Computed values

KCuWN2 (P-4m2) / GGA-PBEsol / cell volume V (5 atoms) 82.58 Å³
cadmium silicon phosphide (Pca2₁) / r2SCAN+rVV10 / cell volume V 672.6 Å³ / number of atoms in the cell 32
CuNiS4 (P2/m) / GGA-PBE / cell volume V 95.52 Å³ / number of formula units Z 1
HfNb3PtIn (P1) / GGA-PBEsol / cell volume V (Z = 2) 215.1 Å³
Hf₂Ba₂SiCl₅ (Immm) / GGA-PBEsol / cell volume V (Z = 2) 506.7 Å³
BaKAs (P6̄2m) / HSE / cell volume V 315.7 Å³ / number of formula units Z 3
Sr3NiCu2 (Cmcm) / GGA-PBEsol / cell volume V (Z = 4) 627.4 Å³ / volume per atom 26.14 Å³
Pd₂Ir₂Si₃Ge (Pm) / PET-OMat-S (machine-learned potential) / cell volume V 121.2 Å³ / number of formula units Z 1 / volume per atom 15.14 Å³
Ir₃Hf (Pm3̄m) / SOGGA / cell volume V 59.73 Å³ / number of formula units Z 1
Sn₂CaBa₃O₉ (P3̄m1) / vdW-DF2 / cell volume V (Z = 1) 247.0 Å³
Pt₃W (Pm3̄m) / OFR2 / cell volume V 60.67 Å³ / number of formula units Z 1 / volume per atom 15.17 Å³
SnGeSi₂O₈ (P3) / rigid-ion Morse (force field) / cell volume V 229.6 Å³ / number of formula units Z 1
Zr₂HfN₃ (C2/m) / GGA-PBEsol / cell volume V 139.8 Å³ / number of formula units Z 2
SnGdS (P4/nmm) / HSE / cell volume V 171.5 Å³ / number of atoms in the cell 6 / volume per atom 28.59 Å³
Hf2Ag (Cmmm) / GGA-PBEsol / cell volume V (Z = 4) 233.9 Å³ / volume per atom 19.49 Å³
chalcopyrite AgTlS₂ / r2SCAN+rVV10 / cell volume V (16 atoms) 404.5 Å³
Li2Y14IrO14I18Cl (P-1) / r²SCAN / cell volume V (Z = 1) 1300 Å³
InB5N6 (P-6m2) / rVV10 / cell volume V (12 atoms) 139.8 Å³
NbTaZn₄O₉ (P3c1) / PET-OMat-S (machine-learned potential) / cell volume V (30 atoms) 342.9 Å³ / volume per atom 11.43 Å³
InSbF₆ (R3̄) / r²SCAN / cell volume V (hexagonal axes) 394.8 Å³ / number of atoms in the cell 24 / volume per atom 16.45 Å³
thallium bismuth telluride (R3̄m) / optB88-vdW / cell volume V (hexagonal axes) 430.2 Å³ / number of formula units Z 3
potassium tetrafluoroaurate (Cc) / r²SCAN / cell volume V 1480 Å³ / number of atoms in the cell 72 / volume per atom 20.56 Å³
Ti3NiAg2Al15 (Cm) / HSEsol / cell volume V 664.7 Å³ / number of formula units Z 2
Ga₄LiAs₃Se₂ (I4̄m2) / r2SCAN+rVV10 / cell volume V (Z = 2) 453.0 Å³
arsenic sulfoiodide (C2/m) / MACE-MPA-0+D3(BJ) (machine-learned potential) / cell volume V (Z = 4) 331.1 Å³ / volume per atom 27.59 Å³
Bi2CuInO6 (P21/c) / r2SCAN+rVV10 / cell volume V (20 atoms) 251.6 Å³
Ag₂AsO₃F (C2/c) / GGA-PBEsol / cell volume V (56 atoms) 783.7 Å³ / volume per atom 13.99 Å³
VTa₃Se₁₀ (Amm2) / r²SCAN / cell volume V 897.9 Å³ / number of formula units Z 2 / volume per atom 32.07 Å³
ZrSnMgSrO₆ (I4̄) / MACE-MPA-0 (machine-learned potential) / cell volume V (20 atoms) 262.5 Å³
Bi₇Se₁₁ (R3̄m) / r2SCAN+rVV10 / cell volume V (hexagonal axes, Z = 3) 1568 Å³
Sc2AuAg3 (P4mm) / PET-OMat-S (machine-learned potential) / cell volume V (6 atoms) 113.4 Å³
double perovskite Cs2AgSbBr6 (Fm-3m) / r²SCAN / cell volume V (40 atoms) 1417 Å³ / volume per atom 35.43 Å³